With r2SCAN, we obtain for Cd1 Mg3 Y4 (P4/mmm, no. 123) a C_abs/V of a small sphere in water (400–700 nm) of 20 μm²/μm³ and a C_abs/V of a small sphere in water (700–1350 nm) of 6.9 μm²/μm³.

With r²SCAN + SOC, we obtain for holes in B2 Rh2 Sr1 (Fddd, no. 70) (remark: The undoped crystal's own electrons and holes change the coefficient by 10 μV/K or more up to 10²¹ per cm³ at 300 K, up to 10²¹ at 600 K and up to 10²¹ at 900 K, and the second set's often at heavier doping and lower temperature too. Those values hang on the overlap, and on giving electrons and holes the same relaxation time. r2SCAN can close a real gap. HSE06 gives these bands no gap) a (PF/τ)_max (300 K) of 3.4 ×10¹⁰ W/(m K² s), a (PF/τ)_max (600 K) of 9.9 ×10¹⁰ W/(m K² s) and a (PF/τ)_max (900 K) of 13 ×10¹⁰ W/(m K² s).

With r2SCAN, we obtain for Al1 Co1 Cu1 Se4 (P4_122, no. 91) a Cu phonon band center of 144 1/cm, a Co phonon band center of 207 1/cm, an Al phonon band center of 253 1/cm and a Se phonon band center of 162 1/cm.

Calculations on Ge1 Se4 Tl2 Zn1 (I-42m, no. 121) with r²SCAN+rVV10 yield an electron DOS effective mass of 0.40 m0, an electron effective density of states (Nc) at 300 K of 6.3e+18 per cm³, a gap to the next-higher conduction band of 1.31 eV, a m_h* of 0.60 m0, a hole DOS effective mass of 1.2 m0 and an effective density of states for holes at T = 300 K of 3.1e+19 per cm³.